Computed values

Calculations on Sc3N [P63/mmc] with DFT-r2SCAN yield a volume of the conventional unit cell (24 atoms) of 432.5 Å³.

With r²SCAN+rVV10, we obtain for Cs2Se [Fm-3m] a volume of the conventional unit cell of 581.9 Å³ and a number of atoms in the cell of 12.